DFT results

We ran WC on In2CuPSe2 in I-4m2 and found that its unit cell volume is 302.0 Å³ and its number of atoms in the cell is 12. We ran PET-OMAD-S+D3(BJ) (machine-learned potential) on Al5In2Sb4As3 in R3m and found that its unit cell volume (hexagonal axes, 42 atoms) is 1134 Å³. We ran r2SCAN on PrNiBi2 in P4/nmm and found that its cell volume (8 atoms) is 205.6 Å³. When ZrSi2-type hafnium digermanide is calculated with r2SCAN, the cell volume is 213.2 Å³ and the number of formula units Z is 4.